First-principles data

compound	symmetry	functional	remark	cell volume [Å³]	number of atoms in the cell	volume per atom [Å³]
CsK3Cl4	Pm-3m	PBE+D3	doubtful	249.6	8	31.19